Calculated properties

According to r2SCAN, Ag$_{5}$F$_{7}$ in #2 has an elastic constant (C45) of -3.9 GPa, an elastic constant (C46) of 1.6 GPa and an elastic constant (C56) of -3.1 GPa.
According to r2SCAN with spin–orbit coupling, HfVMn$_{2}$ in #225 has a spin magnetisation of 0.50 T.
According to r2SCAN, RaGe$_{6}$N$_{8}$ in #44 has an electron density of states mass of 0.99 m_e, an effective density of conduction states at 300 K of 2.5e+19 per cm³, a distance to the next conduction band of 0.34 eV, a hole mass of 1.8 m_e, a hole density of states mass of 4.4 m_e and an effective density of valence states at 300 K of 2.3e+20 per cm³.
At the r2SCAN with spin–orbit coupling level, Ta$_{3}$SeI$_{7}$ in #186 shows a valence spin splitting of 0.00 meV, a conduction spin splitting of 0.00 meV and a conduction spin splitting coefficient α of 0.10 eV Å.